First-principles data

C15 NbCo2 [Fd-3m], at 600 K; r²SCAN; ω at 50% κph accumulation 119 1/cm; ω at 90% κph accumulation 220 1/cm